Simulation summary

| Crystal | Symmetry | System | Method | Result |
|---|---|---|---|---|
| TiSn$_2$O$_6$ | P4$_2$/mnm, tetragonal | - | r2SCAN | lattice thermal conductivity in its best direction at 300 K by the Boltzmann equation in r2SCAN 21.21 W/(m K) |
| InSiS$_3$ | R$\bar{3}$, rhombohedral | temperature: 300 | r2SCAN+rVV10 | lattice thermal conductivity in its best direction at 300 K by the Boltzmann equation in r2SCAN 6.66 W/(m K); mean lattice thermal conductivity with one isotope of each element at 300 K by the Boltzmann equation in r2SCAN 5.21 W/(m K); share of the heat-carrying phonons' scattering that is by four-phonon collisions at 300 K by the Boltzmann equation in r2SCAN 5.7 %; free path beyond which half of the heat is carried at 300 K by the Boltzmann equation in r2SCAN 87.4 nm; lattice thermal conductivity along a at 300 K by the Boltzmann equation in r2SCAN 6.66 W/(m K); lattice thermal conductivity along b at 300 K by the Boltzmann equation in r2SCAN 6.66 W/(m K) |